Task: estimate the r2SCAN meta-GGA result for YCoB4 [Pbam].
Answer: magnetic moment per formula unit 0.00 μB

Q: What does DFT (PBEsol) give for TaNbC2 [R-3m]?
A: The magnetic moment per formula unit is 0.00 μB.

Q: What does r2SCAN+U give for Cs3Na2NpCl9 [P-3m1]?
A: The magnetic moment per formula unit is 3.0 μB.

Q: What does r2SCAN+rVV10 give for Ge2SiSe3 [Cm]?
A: The magnetic moment per formula unit is 0.00 μB.